DFT results

TiMoNi6 [Pmm2] was studied in r²SCAN, where its unit-cell volume equals 91.92 Å³, its number of formula units Z equals 1 and its volume per atom equals 11.49 Å³.
FeCl3 [Pnnm] was studied in r2SCAN+rVV10, where its conventional cell volume equals 339.8 Å³ and its number of formula units Z equals 4.
In3Pb2 [C2/m, monoclinic] was studied in MACE-MPA-0 (machine-learned potential) (remark: doubtful), where its cell volume V equals 292.2 Å³ and its number of atoms in the cell equals 10.
PdSe [P63/mmc] was studied in PBE, where its unit cell volume (4 atoms) equals 74.95 Å³.
ScSi3 [Cmcm, orthorhombic] was studied in r²SCAN, where its unit cell volume (Z = 4) equals 304.2 Å³.
HfN [P6_3/mmc, hexagonal] was studied in optB86b-vdW, where its volume of the conventional unit cell equals 46.12 Å³ and its number of atoms in the cell equals 4.
Within r²SCAN, ScTcSn4 [I4/mcm, tetragonal] is found to have a unit cell volume (Z = 4) of 533.0 Å³.
Within HSE06, beta-Ga2O3 [C2/m] is found to have a unit-cell volume of 210.6 Å³, a number of formula units Z of 4 and a volume per atom of 10.53 Å³.
LuBiO4 [C2/c, monoclinic] was studied in PBEsol, where its cell volume V (Z = 4) equals 302.8 Å³.
CaLaGaSn [Amm2, orthorhombic] was studied in PBEsol, where its cell volume V (Z = 2) equals 227.0 Å³.
Within r2SCAN+D3(BJ), LiAsO2 [P3m1, trigonal] is found to have a unit cell volume (4 atoms) of 51.37 Å³.
Within r²SCAN, Ta2Co [I4/mcm, tetragonal] is found to have a volume of the unit cell (Z = 4) of 183.6 Å³ and a volume per atom of 15.30 Å³.
Within rev-vdW-DF2, MgTiCuZn [F-43m] is found to have a unit cell volume of 247.3 Å³ and a number of formula units Z of 4.
Ca4Zn2As2Te3 [P-3m1] was studied in r2SCAN+rVV10, where its volume of the unit cell (11 atoms) equals 291.3 Å³.
BiSnI2 [R-3m, rhombohedral] was studied in r2SCAN+rVV10, where its unit cell volume (hexagonal axes, 24 atoms) equals 954.0 Å³.
AgCrF4 [P2/c, monoclinic] was studied in PBE+U, where its unit cell volume (12 atoms) equals 178.7 Å³ and its volume per atom equals 14.89 Å³.